At the r2SCAN+rVV10 level, Rb3CeBi2Se6 in C2/m shows a formation energy of -1.28 eV/atom.
According to r²SCAN, NaGdTiO4 in Pbcm has a field gradient Vzz (Na) of -0.47 ×10²¹ V/m², a field gradient's asymmetry (Na) of 0.19, a quadrupole coupling size (Na) of 1.18 MHz, a highest NQR line (Na) of 0.596 MHz, a field gradient Vzz (Gd) of -18.1 ×10²¹ V/m² and a field gradient's asymmetry (Gd) of 0.65.
At the r²SCAN level, YPt2Al2 in I4/mmm shows a bulk modulus of 136 GPa.
At the r²SCAN level, TiNb15 in Pm-3m (remark: metallic, and in good metals electrons carry most of the heat) shows a bulk over shear modulus of 6.97, a longitudinal sound speed of 4.91 km/s, a transverse sound speed of 1.70 km/s, a mean sound speed of 1.94 km/s, a Debye temperature of 220 K and a minimum lattice thermal conductivity of 0.67 W/(m K).
At the r²SCAN level, Ba6O5F in C2/m shows an elastic constant (C46) of 6.2 GPa.
According to r2SCAN+rVV10 with HSE06 band edges, a Ge monovacancy in SnGeS3 in P2_1/c (in the growth that favours it most) (remark: further charges may be stable) has a formation energy with Fermi level at valence band top (charge +2) of 1.27 eV, a formation energy with Fermi level at valence band top (charge 0) of 2.37 eV, a formation energy with Fermi level at valence band top (charge -1) of 3.48 eV, a formation energy with Fermi level at valence band top (charge -2) of 3.68 eV and a formation energy with Fermi level at valence band top (charge -4) of 5.30 eV.
According to r²SCAN, barium pyrovanadate in P-1 has a rms displacement along one axis at 298 K (Ba) of 0.106 Å, a rms displacement along one axis at 298 K (V) of 0.089 Å and a rms displacement along one axis at 298 K (O) of 0.123 Å.
According to r²SCAN, largely disordered CuHf deposited on a-Al2O3, interfacial oxygen 7 nm⁻² (remark: a learned potential made the glass) has a work function of the parted electrode of 4.205 eV.
According to HSE06, Cu2MgGaS4 in I-42m has a theoretical gap of one spin of 3.08 eV.
At the r2SCAN+U level, NaTiVF6 in C2/c shows an other spins edge below the valence band top of 0.55 eV and an other spins edge above the conduction band bottom of 0.63 eV.
At the r²SCAN level, Zr4CuAl in P4/mcc shows a mean Bader basin volume (Zr) of 19.7 Å³, a mean Bader basin volume (Cu) of 19.6 Å³ and a mean Bader basin volume (Al) of 21.5 Å³.
According to r²SCAN, ordered AgBr0.5Cl0.5 in Cmmm (on the lattice of Na2BrCl) has a lowest optical phonon at the zone centre (negative if imaginary) of 21.24 cm⁻¹, a mean electronic relative permittivity of 3.356 and a long-wavelength refractive index (mean over directions) of 1.832.